Calculated properties

| Crystal | Space group | System | Theory | Remark | Result |
|---|---|---|---|---|---|
| cubic Nb1 Se4 Tl3 | I$\bar{4}$3m | - | r2SCAN+rVV10 | - | mean Bader effective charge Q$_B$ of Tl 0.56 e; mean Bader effective charge Q$_B$ of Nb 1.67 e; mean Bader effective charge Q$_B$ of Se -0.84 e |
| rhombohedral ordered CdS$_{0.2}$Te$_{0.8}$ | R3m | -0.8% uniaxial deformation along [1$\bar{1}$00] | r2SCAN | without LO-TO splitting | top zone-centre optical mode 268 cm-1 |
| rhombohedral Sb2 Se2 Te1 | R3m | - | r2SCAN+rVV10 | - | D$_{calc}$ 6.05 g/cc; energy relative to competing phases 9 meV/atom; cohesive energy 2.93 eV atom⁻¹ |
| MgCd4Te5 | R3m | Te on Cd's site, site 3a at 0 0 0.4 | r2SCAN+rVV10 with HSE06 band edges | further charges may be stable | zero-phonon line for hole capture in charge state -2 1.18 eV; E$_{rel}$ (h⁺ capture at q = -2) 0.39 eV; average vibrational quantum for hole capture by a center of charge -2 16 meV; lower bound on the HR factor for hole capture at charge -2 24.7; classical barrier ΔE$_b$ for non-radiative hole capture in the -2 charge state 0.40 eV; E$_{em}$ (radiative h⁺ capture, initial charge -2) 0.79 eV |
| monoclinic Nb2 Ta5 W5 | C2/m | - | r2SCAN | - | R at λ = 450 nm 51 %; R at λ = 550 nm 54 %; R at λ = 633 nm 56 %; R at λ = 650 nm 56 % |
| BaZnSn | P63/mmc | - | PBEsol | doubtful | electron-phonon resistivity at 300 K 67 μΩ·cm |
| tetragonal ordered LiZr$_{0.5}$Ti$_{0.5}$RhSn | P$\bar{4}$m2 | - | r2SCAN | - | cell volume per atom 16 Å^3/atom |
| Li2CuAs | P63/mmc | holes | r2SCAN with spin–orbit coupling | The undoped crystal's own electrons and holes change the coefficient by 10 μV/K or more up to 10²¹ per cm³ at 300 K, up to 10²¹ at 600 K and up to 10²¹ at 900 K, and the second set's often at heavier doping and lower temperature too. Those values hang on the overlap, and on giving electrons and holes the same relaxation time. r2SCAN can close a real gap. HSE06 gives these bands no gap | thermoelectric power (TEP) at 300 K with doping of 1e+18 per cubic centimetre 23 μV K⁻¹; thermoelectric power (TEP) at 300 K with doping of 1e+19 per cubic centimetre 23 μV K⁻¹; thermoelectric power (TEP) at 300 K with doping of 1e+20 per cubic centimetre 22 μV K⁻¹; thermoelectric power (TEP) at 300 K with doping of 1e+21 per cubic centimetre 13 μV K⁻¹ |
| C15H10BrFO | P-1 | - | r2SCAN+rVV10 | - | ΔE(VB1–VB2) 0.07 eV |
| Rb2Ag2ThSe4 | C2/m | - | r2SCAN+rVV10 | - | mean Bader effective charge Q$_B$ of Rb 0.80 e; mean Bader effective charge Q$_B$ of Ag 0.21 e; mean Bader effective charge Q$_B$ of Th 2.22 e; mean Bader effective charge Q$_B$ of Se -1.06 e |
| Al2Si2O7 | C2/m | F on O's site, site 2c at 0 0 0.5, in the growth that favours it most | r2SCAN with HSE06 band edges | further charges may be stable; The perfect crystal gains by a distortion that a defect or a carrier set off in another calculation, so it is probably unstable at 0 K, and these numbers are for the undistorted form | formation energy ΔE$_f$ with the Fermi level at the center of the bandgap 0.24 eV |
| hexagonal Th1 Zn3 | P6$_3$/mmc | - | r2SCAN | - | compression modulus 90 GPa |
| Zr5AgSb3 | P63/mcm | (10-11) surface, ending in Ag over Zr and, on the other side, ending in Zr over Sb | r2SCAN | - | mean surface energy γ 1.42 J m-2; mean direction-averaged surface stress (tensile positive) 2.3 N/m |
| monoclinic yttrium titanium tantalum oxide | P2$_1$/c | - | r2SCANh | without LO-TO splitting | top zone-centre optical mode 876 cm-1 |
| cubic Fe1 Nb3 | Fm$\bar{3}$m | - | PBEsol | - | DOS within ~0.2 eV of E$_F$ 0.664 states/eV per atom; average electron speed at the Fermi level 4.245 10⁵ m/s |
| triclinic Cs1 Lu1 P2 S6 | P$\bar{1}$ | - | r2SCAN+rVV10 | - | cell volume per atom 26 Å^3/atom |
| orthorhombic ordered Ba$_{0.5}$Ca$_{0.5}$Pb$_2$ | Pnma | +3% (010) biaxial strain | PBEsol | - | DOS within ~0.4 eV of E$_F$ 0.547 states/eV per atom; average in-plane stress (tensile positive) 1.647 GPa |
| tetragonal ordered Mg$_{0.25}$Hg$_{0.25}$Cd$_{0.5}$S | I$\bar{4}$2m | In-on-Cd substitution | r2SCAN+rVV10 with HSE06 band edges | - | charge-state transition level (0/+) referenced to the VBM 2.19 eV; charge-state transition level (0/+) under the CBM 0.03 eV |
| rhombohedral B2 O6 Si1 Sr1 | R$\bar{3}$ | temp. 300 K | r2SCAN | - | median mean free path Λ of thermal energy carriers 32 nm; median group velocity v$_g$ of the heat carriers 4.1 km/s; median lifetime of the phonons responsible for heat conduction 8.8 ps |
| rhombohedral Ga2 Ge1 Mg1 N4 | R3m | - | r2SCAN | - | cell volume per atom 12 Å^3/atom |
| monoclinic Fe1 H7 Li3 | Cm | - | r2SCAN shifted to the HSE06 gap | - | index of refraction at 589 nm for light polarized perpendicular to the ab-plane 1.94; n$_b$(589 nm) 2.03; refractive index n$_a$ at 589 nm 2.03 |
| trigonal sodium lithium sulfate | - | - | r2SCAN | - | nearest-neighbour S–O distance 1.47 Å; nearest-neighbour Li–O distance 1.90 Å; nearest-neighbour Na–O distance 2.35 Å |
| BaCaV2Ni2Sb4 | C222 | - | PBEsol+DMFT | - | largest paramagnetic-state d-shell local moment at long times 1.694 μB; max. d-shell μ$_{inst}$ 2.530 μB; quasiparticle mass enhancement 3.028 |
| monoclinic Ag2 Ge1 S2 Se2 Sr1 | C2 | - | r2SCAN | - | EFG tensor eigenvalue V$_{zz}$ for Ge 1.65 ×10²¹ V/m²; (V$_{xx}$ − V$_{yy}$)/V$_{zz}$ at the Ge site 0.44; Ge NQCC (absolute value) 7.82 MHz; highest-frequency Ge NQR line 1.28 MHz; EFG tensor eigenvalue V$_{zz}$ for Se 28.7 ×10²¹ V/m²; (V$_{xx}$ − V$_{yy}$)/V$_{zz}$ at the Se site 0.58 |
| Zr2VPd4As4 | Pm | - | r2SCAN | - | compression modulus 130 GPa |
| tetragonal Al4 Ir5 Zn1 | P4/mmm | - | r2SCAN | - | rigidity modulus 137 GPa; Young's modulus 346 GPa; Poisson's ratio 0.27; D$_{calc}$ 14 g/cc; bulk modulus (K) 248 GPa; universal elastic anisotropy (A$_U$) 0.01 |
| tetragonal Ni1 O2 Rb3 | P4$_2$/mnm | - | r2SCAN+rVV10 | - | Weiss constant θ 0.41 K |
| monoclinic CuAl (001)/cubic PbS (100) junction | - | - | r2SCAN+rVV10 | this method failed a lab check: work of separation | work of separation 1.22 J m-2 |
| tetragonal Al5 Ir1 Pa1 | P4/mmm | - | r2SCAN | - | bandwidth of hyperbolic dispersion 0.00 eV; average interband ε₂ between 800 and 2500 nm 24 |
| rhombohedral lanthanum aluminum oxide | R$\bar{3}$c | Ca-on-La substitution paired with a N-on-O substitution | r2SCAN | - | lowest energy found relative to the nearest-neighbour configuration for defects 4.56 Å apart in charge state -2 -0.08 eV; lowest energy found relative to the nearest-neighbour configuration for defects 4.64 Å apart in charge state -2 -0.08 eV; lowest energy found relative to the nearest-neighbour configuration for defects 4.65 Å apart in charge state -2 -0.09 eV; lowest energy found relative to the nearest-neighbour configuration for defects 4.74 Å apart in charge state -2 -0.09 eV |
| 2H-AgGaO2 | P63/mmc | - | r2SCAN's bands fitted to HSE06's (with spin-orbit coupling) | - | energy gap E$_g$ of the band structure used, at the HSE06+SOC level 2.05 eV |
| tetragonal Cr1 O6 Sb1 Sn1 | P4$_2$nm | - | r2SCAN | - | cell volume per atom 11 Å^3/atom |